titanium selenide Ti2Se [P6_3/mmc, #194] by HSE => density of states within about 0.2 eV of the Fermi level 0.431 states/eV per atom
Ti2CrMn2Fe intermetallic [C2/m, #12], on the lattice of Zr2CrMn2Fe by vdW-DF-cx (remark: doubtful) => density of states within about 0.2 eV of the Fermi level 0.984 states/eV per atom, spin polarisation near the Fermi level 6.25 %, largest spin moment on one atom 2.305 μB
NbV3 intermetallic [P4/nmm, #129] by MS1 => density of states within about 0.2 eV of the Fermi level 1.502 states/eV per atom
GaAlO2 [R-3m], +2.4% uniaxial strain along [1-100] by r²SCAN+D4 => density of states within about 0.2 eV of the Fermi level 0.017 states/eV per atom
La3As2Bi [P-3m1], on the lattice of Y3As2Bi by HISS => density of states within about 0.2 eV of the Fermi level 0.124 states/eV per atom
mercury tin selenide HgSn2Se3 [I4/mmm, #139] by LDA => density of states within about 0.2 eV of the Fermi level 0.306 states/eV per atom
TaNbCu3Al3 intermetallic [P4mm, #99], -3% biaxial strain in the (001) plane by GGA-PBEsol => density of states within about 0.2 eV of the Fermi level 0.502 states/eV per atom, energy relative to the unstrained cell 19.25 meV/atom, mean in-plane stress, positive in tension -7.587 GPa
TiRh5 intermetallic [Cmmm, #65] by HISS => density of states within about 0.2 eV of the Fermi level 0.572 states/eV per atom
calcium nickel nitride Ca2NiN2 [C2/m, #12], -0.5% uniaxial strain along [010] by LDA => density of states within about 0.2 eV of the Fermi level 0.418 states/eV per atom
Y2Ni3InGe4 [P-4m2] by BEEF-vdW (remark: doubtful) => density of states within about 0.2 eV of the Fermi level 0.344 states/eV per atom
RhCoNiAl3 [P3m1] by HSE => density of states within about 0.2 eV of the Fermi level 0.208 states/eV per atom, spin polarisation near the Fermi level 30.01 %, largest spin moment on one atom 1.502 μB
Sc2PBi [P6_3/mmc, #194], at 0.5 GPa by WC => density of states within about 0.2 eV of the Fermi level 0.522 states/eV per atom
IrAl4 intermetallic [R-3m, #166] by HSE => density of states within about 0.2 eV of the Fermi level 0.353 states/eV per atom
B2 cobalt monosilicide, +1% uniaxial strain along [001], other dimensions held by PBEsol+SOC => density of states within about 0.2 eV of the Fermi level 0.892 states/eV per atom, largest spin moment on one atom 0.490 μB, largest orbital moment on one atom, in size 0.014 μB
Zn2GaAl intermetallic [C2/m, #12] by r²SCAN => density of states within about 0.2 eV of the Fermi level 0.288 states/eV per atom, mean Fermi velocity 14.19 10⁵ m/s
NbVCo2 intermetallic [P4/mmm, #123], (1 1 0)-oriented surface, 3.9 Å film by r²SCAN (remark: doubtful) => density of states within about 0.2 eV of the Fermi level 1.170 states/eV per atom, spin polarisation near the Fermi level -13.35 %, largest spin moment on one atom 0.984 μB